When the point defect Cu$_\text{Co}$ in SrVCoP$_2$ [I$\bar{4}$m2, tetragonal] (1/5 substitution) is calculated with hybrid DFT (HSE06) (remark: doubtful), the substitution energy is -0.17 eV.
When the point defect Te$_\text{S}$ in MgCu$_2$SiSSe$_3$ [Cm, monoclinic] (1/4 substitution) is calculated with DFT (r2SCAN), the substitution energy is 1.25 eV.
We ran optB86b-vdW on the point defect Rh$_\text{Ti}$ in 1T-titanium disulfide (1/9 substitution) (remark: doubtful: it includes the strain energy of another functional's geometry) and found that its substitution energy is 3.13 eV.
We ran DFT (PBEsol) on Co substituting for Ni (13-fold site) in Ni8N [Fm-3m] (1 in 32) and found that its substitution energy is 0.01 eV.